Calculated properties

crystal & space group & system & functional & result \\
\hline
PdNi2Al & P4/mmm, no. 123 & under 2.5 GPa & DFT (PBEsol) & softest optical mode frequency at q = 0 (negative if unstable) 159.1 1/cm \\
HgZn3S2Te2 & R3m, no. 160 & - & PET-OMat-S (machine-learned potential) & softest optical mode frequency at q = 0 (negative if unstable) 20.85 1/cm \\
MnGaP2O8 & C2, no. 5 & - & r2SCAN meta-GGA & softest optical mode frequency at q = 0 (negative if unstable) 85.41 1/cm \\
Mg2Zn3S3Te2 & R3m, no. 160 & - & DFT (PBEsol) & softest optical mode frequency at q = 0 (negative if unstable) 27.47 1/cm; orientation-averaged phonon thermal conductivity at 300 K 5.118 W/(m·K); lattice thermal conductivity κ⊥ (normal to c) at 300 K 6.315 W/(m·K); mean κ_lat of the monoisotopic crystal at T = 300 K 5.297 W/(m·K) \\
BaAuSn & P6_3/mmc, no. 194 & biaxial ε∥ = +1.5%, (11-20) plane & HSEsol & softest optical mode frequency at q = 0 (negative if unstable) 33.06 1/cm \\
HfTiAu2 & P4mm, no. 99 & - & HSE06 hybrid DFT & softest optical mode frequency at q = 0 (negative if unstable) 101.1 1/cm \\
Ca2Cu2NAs & P-6m2, no. 187 & - & r2SCAN meta-GGA & softest optical mode frequency at q = 0 (negative if unstable) -174.7 1/cm \\
Be2SSe & P-4m2 & at 3 GPa & SOGGA & softest optical mode frequency at q = 0 (negative if unstable) 174.6 1/cm \\
titanium monoxide & P-6m2, no. 187 & - & DFT (PBEsol) & softest optical mode frequency at q = 0 (negative if unstable) 464.5 1/cm \\
β-selenium dioxide & - & biaxial ε∥ = +0.8%, (001) plane & PET-OMat-S+D3(BJ) (machine-learned potential) & softest optical mode frequency at q = 0 (negative if unstable) 22.48 1/cm \\
Co2Pt2Ni3 & C2/m, no. 12 & - & PET-OMat-S (machine-learned potential) & softest optical mode frequency at q = 0 (negative if unstable) 97.98 1/cm \\
Ba2Cu3S5 & Cmmm, no. 65 & biaxial ε∥ = +1%, (001) plane & PET-MAD-S 1.6 (machine-learned potential) & softest optical mode frequency at q = 0 (negative if unstable) 37.54 1/cm \\
RhPdCuAl & F-43m & at 6 GPa & DFT (PBEsol) & softest optical mode frequency at q = 0 (negative if unstable) 189.6 1/cm \\
In4Sn2TeS & I-4, no. 82 & at the lattice parameters of Ga4Sn2TeS & DFT (PBEsol) & softest optical mode frequency at q = 0 (negative if unstable) -43.66 1/cm \\
Hg8SeTe7 & P-42m, no. 111 & - & Stillinger-Weber (force field) & softest optical mode frequency at q = 0 (negative if unstable) 36.12 1/cm \\
Al3RhCo4Ir4 & P2/m, no. 10 & - & PET-OMat-S (machine-learned potential) & softest optical mode frequency at q = 0 (negative if unstable) 39.33 1/cm \\
Nb3IrPd2 & P4/mmm, no. 123 & - & DFT (PBEsol) & softest optical mode frequency at q = 0 (negative if unstable) 75.41 1/cm \\
Ta3NbMo2 & P4/mmm, no. 123 & - & SevenNet-0 (machine-learned potential) & softest optical mode frequency at q = 0 (negative if unstable) 61.72 1/cm \\
Sc2CoAgAl4 & Amm2, no. 38 & - & SevenNet-0 (machine-learned potential) & softest optical mode frequency at q = 0 (negative if unstable) 62.86 1/cm \\
ScTiZr6 & P-6m2, no. 187 & - & PET-OMat-S (machine-learned potential) & softest optical mode frequency at q = 0 (negative if unstable) 82.45 1/cm \\
CaZr2Ag2 & I4/mmm & - & PET-OMAD-S (machine-learned potential) & softest optical mode frequency at q = 0 (negative if unstable) 65.50 1/cm \\
Au2CuSn & Fm-3m, no. 225 & under 6 GPa & PET-OMat-S (machine-learned potential) & softest optical mode frequency at q = 0 (negative if unstable) 84.82 1/cm \\
Al4NP2Sb & P-4m2 & +1.6% biaxial strain in the (110) plane & MACE-MPA-0 (machine-learned potential) & softest optical mode frequency at q = 0 (negative if unstable) 70.17 1/cm \\
InAlAsP & P222_1, no. 17 & - & PET-MAD-S 1.6 (machine-learned potential) & softest optical mode frequency at q = 0 (negative if unstable) 62.06 1/cm \\